Task: estimate the DFT-r2SCAN result for CaY3Ir8 (R3m, #160).
Answer: ρλ along the worst axis 18.1 ×10⁻¹⁶ Ω m²

Q: What does DFT-r2SCAN give for Ti2WGa (P4/mmm, #123)?
A: The ρλ along the worst axis is 17.6 ×10⁻¹⁶ Ω m².

Task: estimate the DFT-r2SCAN result for Sc3Pd2Cu (P-3m1, #164).
Answer: ρλ along the worst axis 10.6 ×10⁻¹⁶ Ω m²

Task: estimate the DFT-r2SCAN result for Ni2Ru2Rh (C2/m).
Answer: ρλ along the worst axis 11.1 ×10⁻¹⁶ Ω m²

Task: estimate the DFT-r2SCAN result for HfCrSi (P4/nmm, #129).
Answer: ρλ along the worst axis 52.2 ×10⁻¹⁶ Ω m²

Q: What does DFT-r2SCAN give for Ta3C2 (P-3m1)?
A: The ρλ along the worst axis is 14.9 ×10⁻¹⁶ Ω m².

Task: estimate the DFT-r2SCAN result for Cu2FeAl (P4/mmm, #123).
Answer: ρλ along the worst axis 30.8 ×10⁻¹⁶ Ω m²

Task: estimate the DFT-r2SCAN result for Ti4ZnInN2 (P-6m2, #187).
Answer: ρλ along the worst axis 30.1 ×10⁻¹⁶ Ω m²